Calculated properties

## CdSn3S3Se (R3m)
SevenNet-0 (machine-learned potential) results
conventional cell volume (hexagonal axes, Z = 3): 608.9 Å³
volume per atom: 25.37 Å³